Computed values

ScMoGe in #62 | r2SCAN, with independent particles | film's extinction coefficient k at 365 nm: 2.73 | film's refractive index n at 365 nm: 2.69